Calculated properties

## PdLa₂Si (space group Amm2)
HISS+SOC results
unit cell volume (Z = 2): 213.1 Å³
volume per atom: 26.64 Å³

## Ba3Lu2O7 (space group I4/mmm)
MACE-MPA-0 (machine-learned potential) results
volume of the conventional unit cell (24 atoms): 416.0 Å³

## Pt₄Pd₂Fe₂V (space group Cm)
MACE-MPA-0 (machine-learned potential) results
cell volume (Z = 2): 261.5 Å³

## Zn2HfSnW2O12 (space group Pnc2)
r2SCANh results
cell volume V: 406.8 Å³
number of formula units Z: 2
volume per atom: 11.30 Å³

## Ga₄Hf₁₂Y₆N₉ (space group C2/m)
r2SCAN results
unit cell volume (62 atoms): 1012 Å³
volume per atom: 16.33 Å³

## Be₂Mg₂ON₂ (space group R3̄m)
r2SCAN results
unit cell volume (hexagonal axes, 21 atoms): 169.3 Å³

## Ti₂ZrHfN₄ (space group Cmmm)
PBEsol results
unit cell volume: 169.4 Å³
number of atoms in the cell: 16

## NiNb₂ (space group I4/mcm)
r2SCAN results
unit cell volume: 186.7 Å³
number of formula units Z: 4
volume per atom: 15.56 Å³

## Zr4AlIn (space group Amm2)
r2SCAN results
unit cell volume: 257.9 Å³
number of atoms in the cell: 12
volume per atom: 21.49 Å³

## MgSrCl₄ (space group Cmmm)
SCAN+rVV10 results
cell volume V: 321.2 Å³
number of formula units Z: 2

## Mo₂WTiSi₈ (space group Pmmm)
r2SCAN results
conventional cell volume: 162.1 Å³
number of atoms in the cell: 12

## VCrMnO₆ (space group P2₁)
r2SCAN+U results
volume of the conventional unit cell (18 atoms): 174.2 Å³
volume per atom: 9.680 Å³